{"compound": "FeSi-type rhenium monosilicide", "method": "r2SCAN", "CIE 1976 lightness": 73, "a* (CIELAB colour)": -2, "chroma C*": 2}